Computed values

Calculations on the (10-10) Ti5Ru surface (P6_3/mmc) (slab thickness = 9.4 Å) with PBEsol+DMFT yield a Sommerfeld parameter γ of 21.990 mJ/(mol K²).
With PBEsol+DMFT, we obtain for ZrFe2Sn (Fm-3m) a Sommerfeld parameter γ of 1.520 mJ/(mol K²).
With PBEsol+DMFT, we obtain for the (101) SrRhGa surface (P4/nmm) (slab thickness = 3.7 Å) a Sommerfeld parameter γ of 2.529 mJ/(mol K²).
Calculations on A15 trichromium silicide (Cr3Si) (-2.4% isotropic strain within the (001) plane) with PBEsol+DMFT yield a Sommerfeld parameter γ of 7.300 mJ/(mol K²).
With PBEsol+DMFT, we obtain for Ti2Co6B (Fm-3m) a Sommerfeld parameter γ of 30.141 mJ/(mol K²).
With PBEsol+DMFT, we obtain for TiCr2SiC4 (P3m1) a Sommerfeld parameter γ of 7.880 mJ/(mol K²).
Calculations on Mo2WAl3O12 (C2/m) with PBEsol+DMFT yield a Sommerfeld parameter γ of 25.58 mJ/(mol K²).
With PBEsol+DMFT, we obtain for a 2D slab of V2Sn3S10 (C2/m) (1 layer thick) a Sommerfeld parameter γ of 63.09 mJ/(mol K²).
With PBEsol+DMFT, we obtain for the (110) L21 NbCo2Ga surface (slab thickness = 8.3 Å) a Sommerfeld parameter γ of 16.048 mJ/(mol K²).
Calculations on a film with its surfaces parallel to the (001) planes of Pd2Ni (~12 Å slab cut parallel to the {110} planes of the cubic parent structure) with PBEsol+DMFT yield a Sommerfeld parameter γ of 30.84 mJ/(mol K²).
With PBEsol+DMFT, we obtain for pyrochlore Y2Mo2O7 a Sommerfeld parameter γ of 137.9 mJ/(mol K²).
Calculations on alpha-Sr2VO4 (I4/mmm) (+1.6% biaxial strain in the (100) plane) with PBEsol+DMFT yield a Sommerfeld parameter γ of 32.998 mJ/(mol K²).
Calculations on PdAu4Ag3 (I4/mmm) with PBEsol+DMFT yield a Sommerfeld parameter γ of 4.840 mJ/(mol K²).
Calculations on Cr5Fe (Cmmm) with PBEsol+DMFT yield a Sommerfeld parameter γ of 45.612 mJ/(mol K²).
Calculations on the (110) InNiSb surface (F-43m) (slab thickness = 10.9 Å) with PBEsol+DMFT yield a Sommerfeld parameter γ of 2.811 mJ/(mol K²).
Calculations on Cr5Ir (P4/mmm) (+3% isotropic strain within the (001) plane) with PBEsol+DMFT yield a Sommerfeld parameter γ of 22.968 mJ/(mol K²).